Computed values

r²SCAN with HSE06 band edges gives a nitrogen-for-selenium substitution (N_Se) in Mg6SeS5 (C2/m) (remark: further charges may be stable) an emission FWHM at 300 K for electron capture in charge state 0 of 0.61 eV.

r²SCAN with HSE06 band edges predicts that a vanadium-for-germanium substitution in KGeO(PO4) (Pna21) (4a site at (0.13, 0.5, 0.56)) (remark: further charges may be stable) has an emission FWHM at 300 K for electron capture in charge state +1 of 0.74 eV.